Computed values

Compound; Symmetry; System; Method; Result
ordered CdTe0.8Se0.2; P3m1; -; r2SCAN+rVV10; "C11 62.4 GPa; C12 37.4 GPa; C13 31.0 GPa; C33 73.4 GPa; C44 11.1 GPa; C14 -0.4 GPa"
HfZr2NiPd3As4; Pm; -; HSE; calculated band gap with SOC 0.00 eV
TiVO3; R3c; Mn substituting for V, 1 in 8; GGA-PBEsol; "net spin magnetic moment per cell 2 μB; maximum local spin moment 3.985 μB"
SrHo2S4; Pnma; at 300 K; r²SCAN; "median phonon mean free path for heat conduction 37 nm; median speed of heat-carrying phonons 2.2 km s⁻¹; median heat-carrier lifetime 11 ps"
C6H8Cl2N2Pd; P2/c; -; r2SCAN+rVV10; "pressure coefficient of the band gap dE_g/dP -93.5 meV/GPa; calculated slope of Eg versus the natural logarithm of volume 1.52 eV; calculated volume deformation potential of the minimum direct band gap 1.43 eV; bulk modulus −V(∂P/∂V) 16.3 GPa"
KHSe; I4mm; -; DFT-LDA; average electron effective mass 0.35 m0
full-Heusler Ru2TiSi; -; -; r²SCAN; "shear modulus 149 GPa; elastic modulus 377 GPa"
La2MoO6(102); I-42m; top layer O (out of LaO), then La (out of LaO) and O, from the bulk band edges; HSE; surface ionisation energy 7.18 eV